According to HSE06+D3, silicon diarsenide [Pbam] has a unit cell volume (Z = 8) of 510.7 Å³ and a volume per atom of 21.28 Å³.

According to GGA-PBEsol, ordered Hf0.5Ti0.5Si2 [Amm2] has a unit cell volume of 179.1 Å³, a number of atoms in the cell of 12 and a volume per atom of 14.93 Å³.

According to GFN1-xTB (tight binding), Hf1 N8 Si5 [I-4] has a unit cell volume of 308.9 Å³, a number of formula units Z of 2 and a volume per atom of 11.03 Å³.

At the r2SCAN-L level, Nb2Pb intermetallic [I4/mmm] shows a unit cell volume of 120.3 Å³ and a number of formula units Z of 2.

At the r2SCAN+U level, B2 O4 V1 [P2_1] shows a unit cell volume of 232.7 Å³ and a number of atoms in the cell of 28.

At the SevenNet-0 (machine-learned potential) level, the potassium scandium zirconium oxide KScZr2O6 [Amm2] shows a unit cell volume (Z = 2) of 292.4 Å³.

At the GGA-PBEsol level, the hafnium tantalum silicide HfTaSi [Pnma] shows a unit cell volume (12 atoms) of 207.3 Å³.

According to r2SCAN+rVV10, As2 Nb1 Te3 [P-3m1] has a unit cell volume of 307.0 Å³ and a number of atoms in the cell of 12.

At the r²SCAN level, the vanadium gold silicide V6AuSi [Pm-3] shows a unit cell volume (Z = 1) of 108.4 Å³.

At the GGA-PBEsol level, RhAuPb4 [I422] shows a unit cell volume of 282.6 Å³ and a number of atoms in the cell of 12.

According to MACE-MPA-0+D3(BJ) (machine-learned potential), Al2 C1 N1 O1 Sc1 [R-3m] has a unit cell volume (hexagonal axes, Z = 6) of 396.8 Å³.

At the r²SCAN level, La6Sb2Se3S [C2] shows a unit cell volume of 726.4 Å³ and a number of atoms in the cell of 24.

At the r²SCAN level, MgTaNi2 intermetallic [P4/mmm] shows a unit cell volume (Z = 1) of 55.56 Å³.

According to r2SCAN+D3, antimony tribromide [P6_3] has a unit cell volume (Z = 2) of 287.5 Å³ and a volume per atom of 35.94 Å³.

At the GGA-PBEsol level, silver indium selenide [Ama2] shows a unit cell volume (Z = 8) of 877.2 Å³ and a volume per atom of 27.41 Å³.

According to r²SCAN, the barium strontium silicide BaSrSi [F-43m] has a unit cell volume (12 atoms) of 481.7 Å³ and a volume per atom of 40.14 Å³.

According to HSE, the sodium calcium lanthanum bromide NaCaLaBr6 [P3] has a unit cell volume of 255.5 Å³, a number of formula units Z of 1 and a volume per atom of 28.39 Å³.

At the r²SCAN level, Y2MgGa2 intermetallic [P4/mbm] shows a unit cell volume of 233.3 Å³, a number of formula units Z of 2 and a volume per atom of 23.33 Å³.

At the r2SCAN+rVV10 level, Sr2Ag2BiAs [Pmmn] shows a unit cell volume of 324.0 Å³ and a number of formula units Z of 2.

At the r²SCAN level, TiFe4Co4 intermetallic [I4/mmm] shows a unit cell volume of 212.6 Å³ and a number of atoms in the cell of 18.

At the revPBE level, body-centered tetragonal niobium dioxide [I4_1/a] shows a unit cell volume of 1166 Å³ and a number of formula units Z of 32.

According to AM05, Cs1 Sb1 Se2 [P2_1/c] has a unit cell volume (16 atoms) of 585.1 Å³.

At the PBE+D3 level, CuPt-ordered Ga0.5In0.5Sb shows a unit cell volume (hexagonal axes) of 395.3 Å³ and a number of atoms in the cell of 12.

At the r²SCAN level, CuAl6Si2 [P-62m] shows a unit cell volume (Z = 1) of 139.7 Å³ and a volume per atom of 15.52 Å³.

At the r²SCAN level, Al1 Ge1 H1 Sr1 [P3m1] shows a unit cell volume of 77.64 Å³ and a number of formula units Z of 1.

At the r2SCANh level, P1 Rb1 Se6 [Pca2_1] shows a unit cell volume of 979.5 Å³ and a number of formula units Z of 4.

According to r²SCAN, C1 Mo2 Si3 Ti3 [P6_3/mcm] has a unit cell volume (18 atoms) of 243.7 Å³.

According to vdW-DF-cx, SrMgZnGa2 intermetallic [I-4m2] has a unit cell volume of 218.3 Å³ and a number of formula units Z of 2.

According to MACE-MPA-0+D3(BJ) (machine-learned potential), Cd3Zn3S4Se2 [C2/m] has a unit cell volume (24 atoms) of 452.2 Å³ and a volume per atom of 18.84 Å³.

According to r²SCAN, the beryllium copper scandium telluride Be2CuScTe4 [I-42m] has a unit cell volume (Z = 2) of 422.8 Å³.

According to MACE-MPA-0 (machine-learned potential), the indium aluminum phosphide In2AlP3 [Cmcm] has a unit cell volume (24 atoms) of 468.8 Å³ and a volume per atom of 19.53 Å³.

At the MACE-MPA-0 (machine-learned potential) level, CoAl2Sn2 intermetallic [C2/m] shows a unit cell volume of 382.3 Å³ and a number of formula units Z of 4.